Calculated properties

CrMn2Pt (P4/mmm) was studied in optB88-vdW (remark: doubtful), where its conventional cell volume (Z = 1) equals 51.55 Å³ and its volume per atom equals 12.89 Å³. Within PBEsol, In2SeS (P2/m) (remark: doubtful: it relaxed to a cell whose proportions differ from the given one's by over 8%) is found to have a conventional cell volume of 194.5 Å³, a number of formula units Z of 2 and a volume per atom of 24.31 Å³. Within MACE-MPA-0 (machine-learned potential), Co9Cu (Amm2) is found to have a conventional cell volume (20 atoms) of 219.5 Å³. TaFe2 (P63/mmc) was studied in r2SCAN, where its conventional cell volume (12 atoms) equals 161.9 Å³. claudetite (As2O3) (P21/c) was studied in r²SCAN+D3, where its conventional cell volume equals 309.8 Å³ and its number of formula units Z equals 4. arsenopyrite-type RuSbTe was studied in r²SCANh, where its conventional cell volume equals 264.0 Å³ and its number of atoms in the cell equals 12. YRu4As6P6 (R-3) was studied in r2SCAN, where its conventional cell volume (hexagonal axes, Z = 3) equals 853.9 Å³ and its volume per atom equals 16.74 Å³. ZrSi3O8 (C2) was studied in MACE-MPA-0 (machine-learned potential), where its conventional cell volume (Z = 2) equals 437.7 Å³. Pt (Fm-3m) was studied in PBE, where its conventional cell volume equals 62.55 Å³ and its number of atoms in the cell equals 4. Within r2SCAN, K2RaIrO4 (I-4m2) is found to have a conventional cell volume (16 atoms) of 292.0 Å³. Within r2SCAN, Cr2Nb5O4 (I4/mmm) is found to have a conventional cell volume of 274.1 Å³, a number of atoms in the cell of 22 and a volume per atom of 12.46 Å³. RuIrCu2Al2 (Fmm2) was studied in HSE06, where its conventional cell volume (24 atoms) equals 324.4 Å³. Within r2SCAN, HfIrCu (Cmcm) is found to have a conventional cell volume of 192.8 Å³, a number of atoms in the cell of 12 and a volume per atom of 16.06 Å³. Within BEEF-vdW, Hg2ZnTe3 (P-3m1) is found to have a conventional cell volume of 171.3 Å³ and a number of formula units Z of 1. Within GFN1-xTB (tight binding), SnSi6C5Ge2 (R3m) is found to have a conventional cell volume (hexagonal axes, 42 atoms) of 623.5 Å³. Bi4Se5S (C2/m) was studied in r²SCAN+rVV10, where its conventional cell volume equals 594.4 Å³ and its number of atoms in the cell equals 20.